Calculated properties

MgNiIr2 (C2/m); DFT-r2SCAN; free-carrier plasma frequency 4.89 eV; vF,rms 3.86 ×10⁵ m/s; product of resistivity and mean free path 9.65 ×10⁻¹⁶ Ω m²; lowest plasma frequency ωp 2.93 eV; largest principal plasma frequency 6.23 eV; product of resistivity and electron mean free path along the most favourable axis 6.55 ×10⁻¹⁶ Ω m²